formula & space group & theory & result \\
\hline
Rb4CdAsP & R3m & DFT-r2SCAN & cell volume V (hexagonal axes) 879.5 Å³; number of atoms in the cell 21 \\
Ag6 C1 Te1 & P$\bar{6}$m2 & DFT-PBE & unit cell volume 157.9 Å³; number of atoms in the cell 8 \\
H3 K1 O6 Se2 & Pbcn & DFT-r2SCAN & unit-cell volume (Z = 4) 636.0 Å³; volume per atom 13.25 Å³ \\
C1 Hf5 O4 & R$\bar{3}$m & DFT-PBEsol & unit cell volume (hexagonal axes, 30 atoms) 349.4 Å³; volume per atom 11.65 Å³ \\
monoclinic CoAs$_2$ & - & DFT-r2SCAN & volume of the unit cell 183.7 Å³; number of atoms in the cell 12; volume per atom 15.31 Å³ \\
As1 Rh4 Sb3 Ti4 & P$\bar{4}$3m & SevenNet-l3i5 (machine-learned potential) & unit-cell volume 228.9 Å³; number of atoms in the cell 12 \\
TlI & Fm-3m & DFT-PBE & cell volume V (Z = 4) 359.7 Å³ \\
C6 Si3 Ta2 Zr1 & P3m1 & DFT-HSE06 & cell volume V (Z = 1) 150.2 Å³ \\